Simulation summary

With DFT (PBE), we obtain for SrLa3Sb2 (space group P4/nmm) a magnetic moment of 0.00 μB/formula unit.

Calculations on Ba4Cu2Sc2O9 (space group Pmmm) with r2SCAN meta-GGA (remark: the magnetic order is undecided) yield a magnetic moment of 0.50 μB/formula unit.

Calculations on åkermanite-type MnBa₂Ge₂O₇ with r2SCAN meta-GGA yield a total magnetic moment per formula unit of 0.00 μB.

With r2SCAN+U, we obtain for NiZn₂F₆ (space group C2/m) a magnetic moment of 0.00 μB per formula unit.